Task: estimate the r2SCAN+rVV10 result for the cubic ZnS(110)/RuS<sub>2</sub>(100) interface.
Answer: interface separation energy 0.776 J/m2, smallest cross-interface atomic separation 2.34 Å and interfacial dipole energy 0.269 eV